First-principles data

[MACE-MPA-0 (machine-learned potential)] Sc3SnO2 in P63/mmc: unit cell volume = 185.1 Å³, number of atoms in the cell = 12, volume per atom = 15.43 Å³
[GFN1-xTB (tight binding)] In3AlGa2N6 in Cm: unit cell volume = 355.3 Å³, number of atoms in the cell = 24, volume per atom = 14.80 Å³
[GGA-PBEsol] FeCoPdNi in Pmmm: unit-cell volume (Z = 1) = 47.40 Å³, volume per atom = 11.85 Å³
[GGA-PBEsol] CrCoIr2 in Pmmn: unit cell volume (8 atoms) = 98.40 Å³
[GGA-PBEsol] Li3CrH6 in C2/m: unit cell volume = 160.9 Å³, number of formula units Z = 2, volume per atom = 8.043 Å³
[r²SCAN] Ba4Mg3Ag2 in C2/m: volume of the conventional unit cell = 682.0 Å³, number of formula units Z = 2, volume per atom = 37.89 Å³
[PET-OMat-S (machine-learned potential)] CoRu2Fe in P4/mmm: conventional cell volume = 48.64 Å³, number of formula units Z = 1
[PET-OMat-S (machine-learned potential)] BaSrFe4O8 in P-31m (remark: not the ground state): unit cell volume = 219.0 Å³, number of atoms in the cell = 14, volume per atom = 15.64 Å³